DFT results

| Crystal | Symmetry | Case | Functional | Remark | Result |
|---|---|---|---|---|---|
| Zn3SnSe5 | R3m | - | r2SCAN+rVV10 | - | magnetization M 0.0 μB/atom |
| Nb2PdTa | Cmmm, orthorhombic | - | DFT-r2SCAN | - | B0 194 GPa |
| Tl2SrHgBr6 | R3 | - | DFT-HSE06 | - | calculated min. direct gap 3.38 eV; calculated band-gap energy (incl. SOC) 3.20 eV; calculated smallest same-k valence-to-conduction gap with SOC 3.36 eV |
| LaNbRu2Ta | I-4m2, tetragonal | - | DFT-r2SCAN | - | CIELAB lightness L* 77; CIELAB red-green coordinate a* 0.00; CIE 1976 b* coordinate 1; C* value in CIELAB color space 1 |
| BaAg4Si2 | Cmmm | - | DFT-r2SCAN | - | volume-normalised absorption cross-section of a small spherical particle in water over 400–700 nm 22 μm²/μm³; volume-normalised absorption cross-section of a small spherical particle in water over 700–1350 nm 9.0 μm²/μm³ |
| KTl3Zn2F8 | P-3m1 | - | DFT-r2SCAN | - | ΔHf -2.3 eV atom⁻¹ |
| MgRb2S4Sn | I-4, tetragonal | - | r2SCAN+rVV10 | - | splitting of the top two valence bands 0.20 eV |
| RbKHgTe | F-43m | - | DFT-PBEsol | - | B0 17 GPa |
| HfRhZn2 | Pmmn, orthorhombic | - | DFT-r2SCAN | - | orbital-resolved DOS at EF for Hf 5d (eV⁻¹ per Hf atom) 0.69; orbital-resolved DOS at EF for Rh 4d (eV⁻¹ per Rh atom) 0.29; orbital-resolved DOS at EF for Zn 3d (eV⁻¹ per Zn atom) 0.010 |
| Cu2GaBS4 | I-4 | B vacancy, in the growth that favours it most | r2SCAN with HSE06 band edges | - | charge-state -3 formation energy (EF at the VB maximum) 5.81 eV |
| Tl5Zr2F13 | C2/m | - | DFT-r2SCAN | - | principal EFG component Vzz at the Zr site -4.47 ×10²¹ V/m²; Zr-site field-gradient asymmetry parameter 0.96; modulus of the zirconium nuclear quadrupole coupling e²Qq/h 19.0 MHz; frequency of the uppermost Zr NQR line 5.06 MHz |
| Au3C2O8 | P21/c, monoclinic | - | DFT-r2SCAN | - | mean vibrational frequency 495 cm⁻¹; Debye temperature from the mean phonon frequency 950 K; maximum phonon gap 303 cm⁻¹; vibrational zero-point energy 92.1 meV atom⁻¹; constant-volume specific heat (Cv, 298 K) 0.289 J/g·K |
| SrCuSbS3 | P21/m | 121Sb Mössbauer spectrum | DFT-r2SCAN | - | isomer shift (IS) at the Sb site relative to InSb -9.19 mm/s; nuclear quadrupole coupling constant of antimony 2.32 mm/s; principal EFG component Vzz at the Sb site -5.29 ×10²¹ V/m²; Sb-site field-gradient asymmetry parameter 0.23 |
| fluorite-type CaF2 | - | diffusion of interstitial Al, charge state +3 | DFT-HSE06 | 2 of the search's elastic bands or relaxations gave no result, which could hide a lower path | migration barrier for 3D diffusion 1.88 eV |
| CdP2(100) on PtF4(110) | - | - | r2SCAN+rVV10 | - | work of interfacial separation 1.40 J m-2; shortest nearest-neighbor distance across the interface 2.21 angstrom; potential step due to the interface dipole -3.52 eV |
| C15H14O5 | P21, monoclinic | - | r2SCAN+rVV10 shifted to the HSE06 gap | - | long-wavelength refractive index 1.68; electronic part of the relative permittivity (εel) 2.82; optical constant n at 589 nm 1.72; static electronic birefringence 0.116; optical anisotropy Δn (589 nm) 0.132; Abbe number (νd) 24 |